Simulation summary

Q: What does vdW-DF2 give for BiRbS2 in R3m?
A: The conventional cell volume (hexagonal axes, 12 atoms) is 375.3 Å³.

Task: estimate the DFT (PBEsol) result for Li2SiGeTa2O10 in C2.
Answer: conventional cell volume 394.0 Å³ and number of formula units Z 2

Q: What does DFT (PBE) give for Zn2SeTe in P3m1?
A: The conventional cell volume (4 atoms) is 106.0 Å³.

Task: estimate the r2SCAN+rVV10 result for HgHf2 in I4/mmm.
Answer: conventional cell volume (6 atoms) 127.4 Å³ and volume per atom 21.23 Å³

Q: What does DFT (PBEsol) give for Bi4Pt4TiZrMg2 in I-4?
A: The conventional cell volume (24 atoms) is 527.9 Å³.

Task: estimate the r2SCAN+rVV10 result for HfSBr2 in Immm.
Answer: conventional cell volume (8 atoms) 222.0 Å³

Q: What does rigid-ion Morse (force field) give for ZnBaO2 in P3121?
A: The conventional cell volume is 204.9 Å³ and the number of atoms in the cell is 12.

Q: What does HSEsol give for CsTaCl6 in C2/c?
A: The conventional cell volume is 948.5 Å³ and the number of atoms in the cell is 32.